DFT results

formula & symmetry & functional & constant-volume specific heat (Cv, 298 K) [J/(g K)] \\
\hline
Ba₃Sc₂S₆ & I4/mmm, No. 139 & r2SCAN+rVV10 & 0.366 \\
RbScHBP₂O₉ & P1̄, No. 2 & r2SCAN & 0.652 \\
orthorhombic PMW & - & r2SCAN & 0.280 \\
tetragonal lanthanum orthoniobate & - & r2SCAN & 0.395 \\